DFT results

r²SCAN predicts that ZrNbC2 (space group R-3m) has a ħω_ph at 50% of cumulative ρ(77 K) of 19 meV.

r²SCAN gives Sn2Zn2ScY (space group P6_3/mmc, no. 194) a ħω_ph at 50% of cumulative ρ(77 K) of 14 meV.

r²SCAN predicts that ZrSiTe (space group P4/nmm) has a ħω_ph at 50% of cumulative ρ(77 K) of 15 meV.

r²SCAN gives AlNaSi (space group P4/nmm, no. 129) a ħω_ph at 50% of cumulative ρ(77 K) of 16 meV.

r²SCAN predicts that ZnIrNiTi (space group I-4m2, no. 119) has a ħω_ph at 50% of cumulative ρ(77 K) of 12 meV.

PBEsol with spin–orbit coupling gives LaPdPb (space group P-62m) a ħω_ph at 50% of cumulative ρ(77 K) of 9.1 meV.